Simulation summary

Hf5ZrN6 (space group P63/mcm) by r²SCAN -> M_tot 0.00 μB per formula unit